Simulation summary

Ruddlesden–Popper KEuTiO4 (P4/nmm, tetragonal) was studied in DFT (r2SCAN), where its mass per unit volume equals 5.27 g/cm3 and its cohesive energy (E_coh) equals 5.73 eV per atom.

Al3(BO3)2F3 (R32, rhombohedral) was studied in DFT (r2SCAN), where its mass per unit volume equals 3.55 g/cm3, its formation energy with respect to competing phases equals 120 meV atom⁻¹ and its cohesive energy (E_coh) equals 6.19 eV per atom.

Within r2SCAN+rVV10, BaMnSbF (P4/nmm, tetragonal) is found to have a mass per unit volume of 5.72 g/cm3, a formation energy with respect to competing phases of -54 meV atom⁻¹ and a cohesive energy (E_coh) of 4.44 eV per atom.

Within DFT (r2SCAN), YZn2Ga2 (I4/mmm) is found to have a mass per unit volume of 6.66 g/cm3, a formation energy with respect to competing phases of -37 meV atom⁻¹, a cohesive energy (E_coh) of 3.07 eV per atom and a density of states at the Fermi level of 0.21 per eV per atom.

ZrSiTe (P4/nmm, tetragonal) was studied in rev-vdW-DF2, where its mass per unit volume equals 6.32 g/cm3 and its density of states at the Fermi level equals 0.14 per eV per atom. Measurements on it find a density of 6.309 g/cm³ (tetragonal, X-ray density from lattice parameters).

intermetallic CeRhIn (P-62m, hexagonal) was studied in DFT (PBE), where its mass per unit volume equals 8.93 g/cm3, its formation energy with respect to competing phases equals -18 meV atom⁻¹, its cohesive energy (E_coh) equals 4.83 eV per atom and its density of states at the Fermi level equals 1.61 per eV per atom.

Within DFT (r2SCAN), the cesium potassium hafnium chloride CsKHfCl6 (P21/m, monoclinic) is found to have a mass per unit volume of 3.46 g/cm3, a formation energy with respect to competing phases of 7 meV atom⁻¹ and a cohesive energy (E_coh) of 4.04 eV per atom.

Within DFT (r2SCAN), the yttrium zinc aluminum phosphide YZn4Al4P8 (P-3m1, trigonal) is found to have a mass per unit volume of 3.47 g/cm3, a cohesive energy (E_coh) of 3.69 eV per atom and a density of states at the Fermi level of 0.142 per eV per atom.

intermetallic MnCo2Ga5 (P42/mmc, tetragonal) was studied in DFT (r2SCAN), where its mass per unit volume equals 7.06 g/cm3, its cohesive energy (E_coh) equals 3.21 eV per atom and its density of states at the Fermi level equals 0.49 per eV per atom.

Within r2SCAN+rVV10, HgAlS2 (C2/m) is found to have a mass per unit volume of 5.22 g/cm3, a formation energy with respect to competing phases of 28 meV atom⁻¹ and a cohesive energy (E_coh) of 3.50 eV per atom.

Within DFT (r2SCAN), the niobium vanadium indium carbide NbVInC (P-3m1, trigonal) is found to have a mass per unit volume of 7.68 g/cm3, a formation energy with respect to competing phases of 18 meV atom⁻¹, a cohesive energy (E_coh) of 5.74 eV per atom and a density of states at the Fermi level of 0.66 per eV per atom.

Within DFT (r2SCAN), intermetallic ThRu2Al (Fm-3m, cubic) is found to have a mass per unit volume of 10.77 g/cm3, a formation energy with respect to competing phases of 154 meV atom⁻¹, a cohesive energy (E_coh) of 6.00 eV per atom and a density of states at the Fermi level of 0.48 per eV per atom.